V2Pd6Pt [C2/m] / DFT-r2SCAN / elastic constant (C46) 0.5 GPa
Ta3Pd [Pm-3n] / optPBE-vdW / density of states within about 0.2 eV of the Fermi level 1.071 states/eV per atom / shear modulus (Hill average) 83.94 GPa / Young's modulus (Hill average) 221.5 GPa / elastic constant C11 396.6 GPa / elastic constant C12 108.0 GPa / elastic constant C44 57.48 GPa
Na2In2B2P4O16(OH)2 [P21/c] / DFT-r2SCAN / quadrupole coupling size (In) 53.2 MHz / highest NQR line (In) 8.38 MHz / field gradient Vzz (H) 4.04 ×10²¹ V/m² / field gradient's asymmetry (H) 0.11 / quadrupole coupling size (H) 0.279 MHz / highest NQR line (H) 0.217 MHz
C16H19NO2S [P-1] / r²SCAN+rVV10 / electrons per atom (filled shells, C 2p) 2.9 / band centre from the valence band top (filled shells, C 2p) -4.47 eV / electrons per atom (filled shells, H 1s) 0.6 / band centre from the valence band top (filled shells, H 1s) -5.05 eV / electrons per atom (filled shells, O 2p) 4.8 / band centre from the valence band top (filled shells, O 2p) -3.81 eV
C12H10CdN2O8 [P2/c], nitrogen vacancy (V_N), in equilibrium with the phases into which the crystal would decompose / r²SCAN+rVV10 with HSE06 band edges (remark: Its formation energy is below zero at every Fermi level, so either the crystal takes up this defect in bulk, or a competing phase that would limit it isn't listed) / formation energy with Fermi level at valence band top (charge +1) -1.91 eV / formation energy with Fermi level at valence band top (charge 0) -0.29 eV / formation energy with Fermi level at valence band top (charge -1) 2.80 eV
α-quartz beryllium fluoride / DFT-r2SCAN / vibrational free energy (50 K) 86 meV/atom / vibrational free energy (100 K) 84 meV/atom / vibrational free energy (200 K) 76 meV/atom / vibrational free energy (298 K) 61 meV/atom / vibrational free energy (600 K) -15 meV/atom / vibrational free energy (1000 K) -169 meV/atom
CaAlSiN3 (CASN) [Cc] / DFT-HSE06 / volume 11.7 Å³ per atom
Y2Se [Cmcm] / r²SCAN+rVV10 / resistivity times mean free path along worst axis 34.4 ×10⁻¹⁶ Ω m²